| Compound | Symmetry | Theory | Result |
|---|---|---|---|
| Hf1 Si1 Y1 | P4/nmm, tetragonal | r²SCAN | E_above_hull 67 meV per atom; cohesive energy 5.73 eV atom⁻¹; density of states at the Fermi level 0.59 per eV per atom; bare Sommerfeld coefficient 4.17 mJ/(mol K²); crystal density 7.29 g/cm^3; formation energy E_f calculated with spin–orbit coupling (SOC) -0.676 eV atom⁻¹ |
| Cu1 Mo1 Rh2 | I4/mmm, tetragonal | r²SCAN | E_above_hull 54 meV per atom; cohesive energy 5.24 eV atom⁻¹; density of states at the Fermi level 0.51 per eV per atom; bare Sommerfeld coefficient 4.80 mJ/(mol K²); crystal density 11.15 g/cm^3 |
| B2 Ru1 V2 | P4/mbm, tetragonal | r²SCAN | E_above_hull 61 meV per atom; cohesive energy 6.28 eV atom⁻¹; density of states at the Fermi level 0.70 per eV per atom; bare Sommerfeld coefficient 8.25 mJ/(mol K²); crystal density 7.51 g/cm^3 |
| Co4 Ti5 Zn1 | P4/mmm, tetragonal | r²SCAN | E_above_hull 15 meV per atom; cohesive energy 4.74 eV atom⁻¹; density of states at the Fermi level 0.61 per eV per atom; bare Sommerfeld coefficient 14.3 mJ/(mol K²); crystal density 6.53 g/cm^3 |
| Mg2 Pd9 Sn1 | I4mm, tetragonal | r²SCAN | E_above_hull 8 meV per atom; cohesive energy 4.10 eV atom⁻¹; density of states at the Fermi level 0.76 per eV per atom; bare Sommerfeld coefficient 21.6 mJ/(mol K²); crystal density 10.05 g/cm^3; formation energy E_f calculated with spin–orbit coupling (SOC) -0.469 eV atom⁻¹ |
| Cu1 Hf4 Pd1 | P4/mmm, tetragonal | r²SCAN | E_above_hull 6 meV per atom; cohesive energy 5.90 eV atom⁻¹; density of states at the Fermi level 0.59 per eV per atom; bare Sommerfeld coefficient 8.28 mJ/(mol K²); crystal density 12.93 g/cm^3; formation energy E_f calculated with spin–orbit coupling (SOC) -0.330 eV atom⁻¹ |
| Y5Ir3 | P63/mcm | r²SCAN | E_above_hull 49 meV per atom; cohesive energy 6.03 eV atom⁻¹; density of states at the Fermi level 0.59 per eV per atom; bare Sommerfeld coefficient 11.12 mJ/(mol K²); crystal density 9.07 g/cm^3; formation energy E_f calculated with spin–orbit coupling (SOC) -0.763 eV atom⁻¹ |
| Ba1 Ge4 Pd4 | I4/m, tetragonal | r²SCAN | E_above_hull 85 meV per atom; cohesive energy 4.27 eV atom⁻¹; density of states at the Fermi level 0.31 per eV per atom; bare Sommerfeld coefficient 6.48 mJ/(mol K²); crystal density 7.87 g/cm^3 |
| Ir2 Pt1 Rh3 | P4/mmm, tetragonal | r²SCAN | E_above_hull 8 meV per atom; cohesive energy 6.08 eV atom⁻¹; density of states at the Fermi level 1.12 per eV per atom; bare Sommerfeld coefficient 15.90 mJ/(mol K²); crystal density 17.39 g/cm^3; formation energy E_f calculated with spin–orbit coupling (SOC) -0.045 eV atom⁻¹ |
| In1 Zn8 | I4/mmm, tetragonal | r²SCAN | E_above_hull 74 meV per atom; cohesive energy 1.50 eV atom⁻¹; density of states at the Fermi level 0.28 per eV per atom; bare Sommerfeld coefficient 5.94 mJ/(mol K²); crystal density 7.53 g/cm^3 |
| Mg1 Pt2 | C2/m, monoclinic | r²SCAN | E_above_hull 25 meV per atom; cohesive energy 5.05 eV atom⁻¹; density of states at the Fermi level 0.52 per eV per atom; bare Sommerfeld coefficient 3.69 mJ/(mol K²); crystal density 14.92 g/cm^3; formation energy E_f calculated with spin–orbit coupling (SOC) -0.664 eV atom⁻¹ |
| C2 La1 Rh1 | P41, tetragonal | r²SCAN | E_above_hull 0.0 meV per atom; cohesive energy 6.60 eV atom⁻¹; density of states at the Fermi level 0.06 per eV per atom; bare Sommerfeld coefficient 0.60 mJ/(mol K²); crystal density 7.27 g/cm^3 |
| Al4 Co1 Cu1 Ni2 | R-3m, rhombohedral | r²SCAN | E_above_hull 15 meV per atom; cohesive energy 4.57 eV atom⁻¹; density of states at the Fermi level 0.24 per eV per atom; bare Sommerfeld coefficient 4.48 mJ/(mol K²); crystal density 6.04 g/cm^3 |
| Fe1 Rh8 | I4/mmm, tetragonal | r²SCAN | E_above_hull 35 meV per atom; cohesive energy 5.38 eV atom⁻¹; density of states at the Fermi level 1.24 per eV per atom; bare Sommerfeld coefficient 26.28 mJ/(mol K²); crystal density 11.92 g/cm^3 |
| Ca1 Ge2 Sr1 | Pmc21, orthorhombic | r²SCAN | E_above_hull 29 meV per atom; cohesive energy 3.62 eV atom⁻¹; density of states at the Fermi level 0.32 per eV per atom; bare Sommerfeld coefficient 2.96 mJ/(mol K²); crystal density 4.24 g/cm^3 |
| Co1 Sn2 Tb1 | P-1, triclinic | r²SCAN | E_above_hull 90 meV per atom; density of states at the Fermi level 0.29 per eV per atom; bare Sommerfeld coefficient 2.72 mJ/(mol K²); crystal density 8.56 g/cm^3; total magnetization excluding 4f moments 0.00 μB per formula unit; formation energy E_f calculated with spin–orbit coupling (SOC) -0.399 eV atom⁻¹ |
| In1 S2 Te1 | R-3m, rhombohedral | r2SCAN+rVV10 | E_above_hull 86 meV per atom; cohesive energy 3.22 eV atom⁻¹; density of states at the Fermi level 0.33 per eV per atom; bare Sommerfeld coefficient 3.12 mJ/(mol K²); crystal density 5.06 g/cm^3; formation energy E_f calculated with spin–orbit coupling (SOC) -0.401 eV atom⁻¹ |
| F8 Ga1 Tl2 | C2/m, monoclinic | r²SCAN | E_above_hull 66 meV per atom; cohesive energy 3.55 eV atom⁻¹; density of states at the Fermi level 0.11 per eV per atom; bare Sommerfeld coefficient 2.8 mJ/(mol K²); crystal density 7.13 g/cm^3; formation energy E_f calculated with spin–orbit coupling (SOC) -2.249 eV atom⁻¹ |
| Ga2 Pt1 Y2 | C2/m, monoclinic | r²SCAN | E_above_hull 16 meV per atom; cohesive energy 4.93 eV atom⁻¹; density of states at the Fermi level 0.43 per eV per atom; bare Sommerfeld coefficient 5.10 mJ/(mol K²); crystal density 7.97 g/cm^3; formation energy E_f calculated with spin–orbit coupling (SOC) -1.007 eV atom⁻¹ |
| Ag1 In1 Pd1 Ti1 | F-43m, cubic | r²SCAN | E_above_hull 50 meV per atom; cohesive energy 3.84 eV atom⁻¹; density of states at the Fermi level 0.51 per eV per atom; bare Sommerfeld coefficient 4.76 mJ/(mol K²); crystal density 9.16 g/cm^3 |
| Ga1 Pd6 Zr1 | P4/mmm, tetragonal | r²SCAN | E_above_hull 0.0 meV per atom; cohesive energy 4.83 eV atom⁻¹; density of states at the Fermi level 0.27 per eV per atom; bare Sommerfeld coefficient 5.12 mJ/(mol K²); crystal density 10.82 g/cm^3 |
| La3 Pd4 Zn4 | C2/m, monoclinic | r²SCAN | E_above_hull 39 meV per atom; cohesive energy 3.78 eV atom⁻¹; density of states at the Fermi level 0.60 per eV per atom; bare Sommerfeld coefficient 15.6 mJ/(mol K²); crystal density 7.84 g/cm^3 |
| Co1 Cu1 Mn4 S8 | F-43m, cubic | r²SCAN | E_above_hull 5 meV per atom; cohesive energy 4.04 eV atom⁻¹; density of states at the Fermi level 0.31 per eV per atom; bare Sommerfeld coefficient 10.4 mJ/(mol K²); crystal density 4.10 g/cm^3 |
| TlPb2OsO6 | P21/c | r²SCAN | E_above_hull 14 meV per atom; cohesive energy 4.42 eV atom⁻¹; density of states at the Fermi level 0.20 per eV per atom; bare Sommerfeld coefficient 4.7 mJ/(mol K²); crystal density 9.62 g/cm^3; formation energy E_f calculated with spin–orbit coupling (SOC) -1.055 eV atom⁻¹ |